First-principles data

CrSiTe3 (space group R-3, #148), 300 K | r2SCAN+rVV10 | median mean free path Λ of thermal energy carriers 100 nm | median group velocity of heat-carrying phonons 2.0 km/s | median τph (heat carriers) 43 ps
Cu2ZnSiSe2S2 (space group Fmm2), at 300 K | r2SCAN | median mean free path Λ of thermal energy carriers 140 nm | median group velocity of heat-carrying phonons 2.5 km/s | median τph (heat carriers) 46 ps
Sc2SeS2 (space group Immm, #71), 300 K | r2SCAN | median mean free path Λ of thermal energy carriers 39 nm | median group velocity of heat-carrying phonons 2.9 km/s | median τph (heat carriers) 14 ps
SrCaZnP2 (space group Cmc21, #36), 300 K | r2SCAN | median mean free path Λ of thermal energy carriers 19 nm | median group velocity of heat-carrying phonons 2.3 km/s | median τph (heat carriers) 7.9 ps
LaBiO4 (space group C2/c, #15), 600 K | r2SCAN | median mean free path Λ of thermal energy carriers 12 nm | median group velocity of heat-carrying phonons 2.4 km/s | median τph (heat carriers) 4.5 ps
HfS2 (space group R-3m, #166), 600 K | r2SCAN+rVV10 | median mean free path Λ of thermal energy carriers 36 nm | median group velocity of heat-carrying phonons 3.2 km/s | median τph (heat carriers) 11 ps
Sn5O6 (space group P21/c, #14), 600 K | r2SCAN+rVV10 | median mean free path Λ of thermal energy carriers 19 nm | median group velocity of heat-carrying phonons 1.9 km/s | median τph (heat carriers) 8.9 ps
CaSc2O4 (space group Pnma, #62), 300 K | r2SCAN | median mean free path Λ of thermal energy carriers 20 nm | median group velocity of heat-carrying phonons 4.2 km/s | median τph (heat carriers) 4.2 ps
TlGdSe2 (space group R-3m, #166), 600 K | r2SCAN+rVV10 | median mean free path Λ of thermal energy carriers 3.3 nm | median group velocity of heat-carrying phonons 1.6 km/s | median τph (heat carriers) 2.6 ps
melilite-type Gd2Be2GeO7, 300 K | r2SCAN | median mean free path Λ of thermal energy carriers 100 nm | median group velocity of heat-carrying phonons 3.3 km/s | median τph (heat carriers) 23 ps
Nb21S8 (space group I4/m, #87), 600 K | r2SCAN | median mean free path Λ of thermal energy carriers 17 nm | median group velocity of heat-carrying phonons 2.9 km/s | median τph (heat carriers) 6.0 ps
BaIn2Te2Se2 (space group Cccm, #66), 600 K | r2SCAN+rVV10 | median mean free path Λ of thermal energy carriers 12 nm | median group velocity of heat-carrying phonons 1.5 km/s | median τph (heat carriers) 8.1 ps
Ca3Ga2P4 (space group Pnnm, #58), 300 K | r2SCAN | median mean free path Λ of thermal energy carriers 40 nm | median group velocity of heat-carrying phonons 3.1 km/s | median τph (heat carriers) 9.7 ps
RuAsP (space group Pmn21, #31), 600 K | r2SCAN | median mean free path Λ of thermal energy carriers 37 nm | median group velocity of heat-carrying phonons 3.5 km/s | median τph (heat carriers) 9.7 ps
Sr3FeN3 (space group Cmcm, #63), 600 K | r2SCAN | median mean free path Λ of thermal energy carriers 15 nm | median group velocity of heat-carrying phonons 2.4 km/s | median τph (heat carriers) 5.1 ps
BiMnO(AsO4) (space group P-1, #2), 300 K | r2SCAN+U | median mean free path Λ of thermal energy carriers 35 nm | median group velocity of heat-carrying phonons 2.2 km/s | median τph (heat carriers) 14 ps